IrPt2 (space group P-3m1) was studied in PET-OMAD-S (machine-learned potential), where its entropy at 298.15 K equals 114.96 J/(mol K). MgS (space group P6_3mc, No. 186) (started as P63mc) was studied in PET-OMAD-S (machine-learned potential), where its entropy at 298.15 K equals 53.24 J/(mol K). Experimentally, MgS (Fm-3m) has a standard entropy of 50.33 J/(mol K) (298.15 K).